First-principles data

Calculations on ZrW in R-3m with PET-OMat, harmonic, on a structure that the potential relaxed and DFT didn't yield a lowest optical phonon at Γ (negative if imaginary) by a learned potential of -36 cm⁻¹, a highest phonon at Γ without the LO shift by a learned potential of 264 cm⁻¹, a lowest phonon among the waves that double the cell (negative if imaginary) by a learned potential of -36 cm⁻¹, a most imaginary phonon (negative, or 0 if there is none) by a learned potential of -36 cm⁻¹ and a top of the phonon spectrum by a learned potential of 264 cm⁻¹.

Calculations on a C2/m TaTe2(20-1)/Pmn21 Cu2MgSiS4(010) stack with r²SCAN+rVV10 (remark: this method failed a lab check: work of separation) yield a work of separation of 0.33 J/m².

Calculations on Ti3Ge in Pmmn with DFT-r2SCAN yield a mean Bader charge (Ti) of 0.62 e and a mean Bader charge (Ge) of -1.85 e.

Calculations on In2Se2S in I41md with DFT-HSE06 yield a calculated least direct gap of 2.35 eV and a calculated band gap with spin-orbit coupling of 2.29 eV.

Calculations on BaSbF7 in P-1 with DFT-r2SCAN yield a vibrational free energy (50 K) of 50 meV/atom, a vibrational free energy (100 K) of 47 meV/atom, a vibrational free energy (200 K) of 31 meV/atom, a vibrational free energy (298 K) of 7 meV/atom, a vibrational free energy (600 K) of -107 meV/atom and a vibrational free energy (1000 K) of -315 meV/atom.

With DFT-r2SCAN, we obtain for magnesium orthotitanate in Pbam an electron effective mass of 2.30 electron masses.

Calculations on a (10-10)-oriented surface of AuScO2 in P63/mmc with the study of adsorption in HSE06 (starting from r²SCAN's structures) yield an adsorption energy of H2O by HSE06 of -0.70 eV.

With r²SCAN+rVV10, we obtain for monolayer PdSe2 on Nb(100) (remark: the sheet didn't stay whole) a unrelaxed work of separation of 6.289 J/m², a spacing of 1.491 Å, a work function of the contact of 3.631 eV and a change of vacuum level on adding the sheet of 1.599 eV.

Calculations on Ca6HfO8 in Fm-3m with the study of doping limits (r²SCAN, against HSE06's band edges) yield a n-type doping limit below the conduction-band bottom of 0.26 eV, a p-type doping limit above the valence-band top of 1.94 eV and a lower doping limit of 0.26 eV.

Calculations on AuCu2Sn in Amm2 with DFT (LDA) yield a density of states within about 0.2 eV of the Fermi level of 0.260 states/eV per atom.

Calculations on Mg2Zr2Zn15 in R-3m with DFT-r2SCAN yield an electrons outside the atoms per formula unit of 0.04.

With DFT-r2SCAN, we obtain for La3AlO6 in Cmc21 a strongest Raman line of 360 cm-1, a strongest Raman line percent of area of 12, a strongest Raman line efficiency of 43 ×10⁻⁹ per cm per sr, a total Raman efficiency of 350 ×10⁻⁹ per cm per sr and a mean electronic permittivity of 3.89.